| formula | space group | case | method | result |
|---|---|---|---|---|
| Ba2AgBi | P4/mmm | - | hybrid DFT (HSE06) | theoretical electronic band gap Eg with SOC included 0.00 eV |
| Sr3Pt4In4 | Immm, No. 71 | - | DFT (r2SCAN) | theoretical electronic band gap Eg with SOC included 0.00 eV |
| ScPt3Al2 | P63/mmc, No. 194 | - | DFT (r2SCAN) | theoretical electronic band gap Eg with SOC included 0.00 eV |
| Cd0.364Zn0.636Se | P63mc | random alloy | hybrid DFT (HSE06) | theoretical electronic band gap Eg with SOC included 1.96 eV; theoretical bowing constant of the band gap 0.42 eV |
| Cs2BaTa6O3Br15 | P-31c, No. 163 | - | r²SCAN+rVV10 | theoretical electronic band gap Eg with SOC included 0.11 eV |
| Bi2MnPd3O8 | P-1 | - | r²SCAN+U | theoretical electronic band gap Eg with SOC included 0.00 eV |
| LaZn2Sb2 | Cmcm, No. 63 | - | DFT (r2SCAN) | theoretical electronic band gap Eg with SOC included 0.00 eV |
| Co2AuS4 | Fd-3m | - | DFT (r2SCAN) | theoretical electronic band gap Eg with SOC included 0.00 eV |
| K4CaU3S12 | Im-3m, No. 229 | - | r²SCAN+rVV10 | theoretical electronic band gap Eg with SOC included 0.30 eV |
| Fr2NaI | P4/mmm, No. 123 | - | r²SCAN+rVV10 | theoretical electronic band gap Eg with SOC included 0.00 eV |
| BaYPt10 | Pmmm, No. 47 | - | DFT (r2SCAN) | theoretical electronic band gap Eg with SOC included 0.00 eV |
| AgAuTe2 | P4/mmm, No. 123 | - | hybrid DFT (HSE06) | theoretical electronic band gap Eg with SOC included 0.00 eV |
| LaIn6Bi | Cmmm, No. 65 | - | DFT (r2SCAN) | theoretical electronic band gap Eg with SOC included 0.00 eV |
| NpSn2S4 | Cmmm, No. 65 | - | r²SCAN+rVV10 | theoretical electronic band gap Eg with SOC included 0.00 eV |
| Sr3Mg7Sn4 | C2/m, No. 12 | - | DFT (r2SCAN) | theoretical electronic band gap Eg with SOC included 0.00 eV |
| AgIn0.1Ga0.9Te2 | I-42d | random alloy | hybrid DFT (HSE06) | theoretical electronic band gap Eg with SOC included 1.03 eV; theoretical bowing constant of the band gap 0.11 eV |